Compound & Symmetry & Method & Result \\
\hline
ordered GeSe$_{0.5}$S$_{0.5}$ & P2$_{1}$/m & r2SCAN+rVV10 & Δa/a$_{0}$ in percent at a ΔV/V$_{0}$ of 1% 0.56; Δb/b (%) per 1% ΔV/V 0.00; Δc/c (%) per 1% ΔV/V 0.44 \\
beta-Li3TaO4 & C2/c & r²SCAN & Δa/a$_{0}$ in percent at a ΔV/V$_{0}$ of 1% 0.37; Δb/b (%) per 1% ΔV/V 0.37; Δc/c (%) per 1% ΔV/V 0.25 \\
LaY$_{2}$TaO$_{7}$ & Cmcm & r²SCAN & Δa/a$_{0}$ in percent at a ΔV/V$_{0}$ of 1% 0.37; Δb/b (%) per 1% ΔV/V 0.35; Δc/c (%) per 1% ΔV/V 0.28 \\
ordered HgTe$_{0.75}$S$_{0.25}$ & P$\bar{4}$m2 & r2SCAN+rVV10 & Δa/a$_{0}$ in percent at a ΔV/V$_{0}$ of 1% 0.31; Δc/c (%) per 1% ΔV/V 0.38 \\